Within DFT (r2SCAN), ZnHfRuO₆ [P4̄2₁m] (remark: the magnetic order is undecided) is found to have a net spin moment of 0.22 μ_B/atom.